Calculated properties

When ordered Mg₂PdGa₀.₅Al₀.₅ [P6̄m2, No. 187] is calculated with DFT-r2SCAN, the cell volume V is 143.8 Å³ and the number of atoms in the cell is 8. When Zr₂TiS₂Se₄ [C2/m, No. 12] is calculated with rVV10, the cell volume V (18 atoms) is 431.6 Å³. We ran r²SCAN-L on Pt2AuCu [P4mm] and found that its cell volume V (Z = 1) is 61.09 Å³. When alpha-quartz GeO₂ is calculated with r²SCAN+rVV10, the cell volume V (Z = 3) is 118.6 Å³ and the volume per atom is 13.18 Å³. We ran DFT-r2SCAN on ordered LiMg₀.₅Hg₀.₅As [P4̄m2, No. 115] and found that its cell volume V is 121.2 Å³ and its number of atoms in the cell is 6. When NaMgP [P4/nmm, No. 129] is calculated with DFT-PBE, the cell volume V (Z = 2) is 129.7 Å³. When LiBOF₂ [Cmc2₁, No. 36] is calculated with DFT-PBE, the cell volume V is 223.2 Å³ and the number of atoms in the cell is 20. We ran DFT-r2SCAN on Mg₂RuB₆ [Pbam, No. 55] and found that its cell volume V is 335.9 Å³, its number of formula units Z is 4 and its volume per atom is 9.330 Å³.